DFT results

formula; space group; theory; result
RhCuTe4; P2/m; HSEsol; "unit cell volume 145.7 Å³; number of formula units Z 1"
BiSb5As6; Cm; DFT (PBE); "volume of the unit cell 657.7 Å³; number of atoms in the cell 24"
Hf₃BN₂; Immm; DFT-LDA; "volume of the conventional unit cell 141.8 Å³; number of formula units Z 2"
CsKCl2; Fm-3m; r²SCAN0; "unit cell volume 506.7 Å³; number of atoms in the cell 16"
HfZr₃Se₆Te₂; P3m1; rVV10; unit cell volume (12 atoms) 327.9 Å³
UON; Pnma; r2SCAN meta-GGA; cell volume V (12 atoms) 145.6 Å³
Ag₂PdAuSn₂; P4/nmm; PET-OMat-S (machine-learned potential); "unit cell volume 241.3 Å³; number of formula units Z 2"
Rb5TlI6; C2/m; r²SCAN+rVV10; "unit cell volume 1140 Å³; number of atoms in the cell 24"
Co₃Fe; Pm3̄m; DFT (PBE); conventional cell volume (4 atoms) 44.58 Å³
LaAgO₂; P2/c; SevenNet-0+D3(BJ) (machine-learned potential); unit-cell volume (Z = 2) 145.2 Å³
PtNiCu2; P4/mmm; vdW-DF-cx; "cell volume 49.04 Å³; number of formula units Z 1"
Ba2MgP2; Ibam; DFT (PBE); volume of the conventional unit cell (Z = 4) 603.4 Å³
TaSiC₂; P6₃mc; PET-OMAD-S (machine-learned potential); unit cell volume (Z = 2) 97.69 Å³
LiLaIn6; P4/mmm; PET-OMat-S (machine-learned potential); "unit cell volume (8 atoms) 205.2 Å³; volume per atom 25.65 Å³"
chalcopyrite ZnGeP2; I-42d; r2SCAN meta-GGA; "unit-cell volume 318.3 Å³; number of atoms in the cell 16; volume per atom 19.90 Å³"
VPd₁₄Sn; P4/mmm; r2SCAN meta-GGA; unit cell volume (Z = 1) 241.4 Å³